Computed values

- GaZrCu2 [Fm-3m]: PBE magnetic moment 0.00 μB/formula unit
- Cu6Cs2P5 [I4/mmm]: r²SCAN net magnetic moment per f.u. 0.00 Bohr magnetons
- CdMgPN3 [P2_1]: HSEsol magnetic moment 0.00 μB/formula unit
- Al2WMn [P4/mmm]: PBEsol (remark: another spin order may be lower) magnetic moment 2.38 μB per formula unit
- Ra2SiO4 [Pnma]: r²SCAN net magnetic moment 0.00 μB per formula unit
- InScTe3 [R3m]: rev-vdW-DF2 magnetic moment per formula unit 0.00 μB
- Cs3MoF8 [I-42m]: r²SCAN+U+rVV10 (remark: the magnetic order is undecided) total magnetic moment 1.00 μB per formula unit
- Sn2Nd2Ca4CO [P4/mmm]: r²SCAN (remark: 4f moments left out) magnetic moment per formula unit 0.00 μB
- Cd2GeS4 [I-4]: r²SCAN net magnetic moment 0.00 μB per formula unit
- TaBa2TlO6 [Fm-3m]: r²SCAN net moment 0.00 μB/formula unit
- ZnBe2S3 [P31]: r²SCAN total spin moment 0.00 μB per formula unit
- ZrHfI8 [C2]: r²SCAN magnetic moment 0.00 μB per formula unit
- Nb2Te5 [C2/m]: r²SCAN+rVV10 net magnetic moment 0.00 μB/formula unit
- WAlLaO6 [P-31c]: r²SCAN total spin moment 0.00 μB/formula unit
- V4MgO8 [Imm2]: r²SCAN+U magnetic moment per formula unit 0.00 μB
- MnMo2S2Se4 [P3m1]: HSE06 (remark: not the ground state) net moment 3.00 μB/formula unit